First-principles data

We ran DFT (r2SCAN) on Ga₄PdRh₃Sr₂ in P4̄m2 and found that its imaginary part of the dielectric constant due to interband transitions at 0.5 eV is 68, its imaginary part of the dielectric constant due to interband transitions at 0.75 eV is 58, its imaginary part of the dielectric constant due to interband transitions at 1 eV is 45, its imaginary part of the dielectric constant due to interband transitions at 1.25 eV is 34, its imaginary part of the dielectric constant due to interband transitions at 1.5 eV is 24 and its imaginary part of the dielectric constant due to interband transitions at 2 eV is 15. We ran hybrid DFT (HSE06) on Eu on Ag's site in α-AgSbS2 in C2/c (site 4e at 0 0.49 0.25) (remark: further charges may be stable) and found that its ε(+/0) − Ev is 1.78 eV and its Ec − ε(+/0) is 0.34 eV. We ran PET-OMat-S (machine-learned potential) on Ir₄P₄Se₃S in R3 and found that its ΔHf is -0.66 eV atom⁻¹. We ran HSE06 + SOC on free holes in Na₂BaMgP₂O₈ in P3̄ and found that its (S²σ/τ)_max at T = 300 K is 24 ×10¹⁰ W/(m K² s), its (S²σ/τ)_max at T = 600 K is 31 ×10¹⁰ W/(m K² s) and its (S²σ/τ)_max at T = 900 K is 31 ×10¹⁰ W/(m K² s). We ran r2SCAN+rVV10 on Cu₂CaBa₂Si₂ in P3̄m1 and found that its interlayer slip barrier per unit area is 0.33 meV Å⁻² and its interlayer sliding barrier (at the harder gap if there are two) is 0.33 meV Å⁻². When electrons as charge carriers in Hf₂NiS₄ in Cm is calculated with HSE06 + SOC, the (S²σ/τ)_max at T = 300 K is 16 ×10¹⁰ W/(m K² s), the (S²σ/τ)_max at T = 600 K is 36 ×10¹⁰ W/(m K² s) and the (S²σ/τ)_max at T = 900 K is 60 ×10¹⁰ W/(m K² s). When IrCoV₂Si₂ in Pm is calculated with DFT (r2SCAN), the electron density-of-states effective mass is 0.87 m0, the NC (300 K) is 2e+19 cm^-3, the energy of the next conduction band above the lowest one is 0.00 eV, the effective mass of holes is 1.3 m0, the hole density-of-states effective mass is 1.7 m0 and the effective valence band density of states (300 K) is 5.5e+19 cm^-3. When Ga₅MnLa₃O₁₄ in P321 is calculated with hybrid DFT (HSE06), the magnitude of the largest Mn magnetic moment within atomic spheres is 2.69 μB. We ran PET-MAD-S 1.6+D3(BJ) (machine-learned potential) on InMg₂NaSe₄ in Ama2 and found that its transverse acoustic velocity vT in polycrystalline form is 1.806 km/s and its ΘD (elastic) is 200.1 K. When WSrO₄ in P4/nbm is calculated with r2SCAN+U, scaled to measurement, the Mn²⁺ luminescence energy from r2SCAN+U is 2.17 eV. When LaZn6Ga2 in P4/mmm is calculated with DFT (r2SCAN), the nearest-neighbour Zn–Ga distance is 2.53 Å, the distance between nearest zinc atoms is 2.69 Å and the nearest-neighbour La–Ga distance is 3.23 Å. When MoSnNaF₆ in P3̄1c is calculated with r2SCAN+U, the me* is 0.93 m0. We ran r2SCAN+rVV10 on Ta2PdS5 in Cmcm and found that its nearest-neighbour Pd–S distance is 2.39 Å and its nearest-neighbour Ta–S distance is 2.45 Å. We ran DFT-PBEsol on PdV in P4/mmm and found that its ΘD (elastic) is 463.0 K. We ran DFT (r2SCAN) on Zn₃ScCa₂ in Cmmm and found that its width of the photon-energy range with hyperbolic dispersion is 0.00 eV and its average interband ε₂ between 800 and 2500 nm is 24. When Sr₁₇Ge₆N₁₄ in P1̄ is calculated with DFT (r2SCAN), the ΔE_hull is 14 meV atom⁻¹, the E_coh is 4.04 eV atom⁻¹ and the mass density is 4.56 g/cm^3. We ran r2SCAN+rVV10 on In₂Hg₂Se₅ in C2 and found that its ΔHf is -0.50 eV atom⁻¹. We ran r2SCAN+rVV10 on P4/mmm MnIr(101) on Fm-3m Rh(111) and found that its W_sep is 5.20 J/m^2, its shortest interatomic distance across the interface is 2.65 Å and its work function difference (film minus the substrate) is -0.24 eV. When Zr₂HfSSe₅ in Cm is calculated with DFT (LDA) (remark: doubtful), the me* is 0.48 m0. We ran r2SCAN+rVV10 on C₁₂H₁₄N₂OS in P1̄ and found that its modulus of rigidity is 5.2 GPa, its Young's modulus E is 13.8 GPa, its Poisson coefficient is 0.31, its mass density is 1.41 g/cm^3, its modulus of hydrostatic compression is 10.9 GPa and its Ranganathan–Ostoja-Starzewski anisotropy index is 4.1. When Sr16Ti15PoO48 in R-3 is calculated with hybrid DFT (HSE06), the mass density is 5.34 g/cm^3 and the energy relative to competing phases is 21 meV atom⁻¹. We ran DFT (r2SCAN) on Cd₅STe₄ in I4̄ and found that its min. optical phonon freq. at Γ (imag. as negative) is 41.31 cm⁻¹. We ran DFT (r2SCAN) on Zn₄Pd₁₅Sb in P4/mmm and found that its ΔHf is -0.33 eV atom⁻¹. When In substituting for Zn (site 2 of 2) in BeHgZn2Te4 in I-4 (1 in 10) is calculated with DFT (r2SCAN) (remark: doubtful), the substitutional energy is 1.14 eV. We ran r2SCAN+rVV10 on PbRbIBr₂ in P4/mbm and found that its electron eff. mass (ab plane) is 1.4 m0 and its electron effective mass along the c axis is 0.076 m0. When C₇H₆ClNO₂ in P1̄ (at 4.5 GPa) is calculated with DFT (r2SCAN), the me* is 4.03 m0. When free holes in RbGeCl₃ in P2₁/m is calculated with HSE06 + SOC, the (S²σ/τ)_max at T = 300 K is 15 ×10¹⁰ W/(m K² s), the (S²σ/τ)_max at T = 600 K is 24 ×10¹⁰ W/(m K² s) and the (S²σ/τ)_max at T = 900 K is 27 ×10¹⁰ W/(m K² s). We ran hybrid DFT (HSE06) on AlGa₂P₂As in P3̄m1 and found that its calculated band gap is 0.00 eV. When TiSrTlBr₆ in Cc is calculated with r2SCAN+U+rVV10, the 6s orbital population per Tl atom (occupied states) is 2.0, the band center ε_6s − E_VBM of occupied Tl states is -3.96 eV, the 6p orbital population per Tl atom (occupied states) is 0.8, the 3d orbital population per Ti atom (occupied states) is 2.4, the band center ε_3d − E_VBM of occupied Ti states is -2.10 eV and the 4p orbital population per Br atom (occupied states) is 5.5. When C₈H₈Br₂N₄O₂Re in C2/c is calculated with r2SCAN+rVV10, the μ_0M_s is 0.037 T. When Ba2YMoO6 in Fm-3m is calculated with DFT (r2SCAN), the density of electronic states g(E) within roughly 0.2 eV on either side of the Fermi level is 0.375 states/eV per atom. We ran DFT-PBEsol on OsHfP in P6̄2m (on the lattice of TiOsP) and found that its phonon contribution to the basal-plane electrical resistivity at 300 K is 251.0 μΩ·cm, its c-axis electron-phonon resistivity at 300 K is 51.63 μΩ·cm, its EPC constant λ is 1.273 and its electronic MFP λe (T = 300 K) is 1.610 nm.